PBEsol predicts that Al5PSb4 (space group Imm2, no. 44) has a volume of the unit cell of 545.8 Å³ and a number of formula units Z of 2.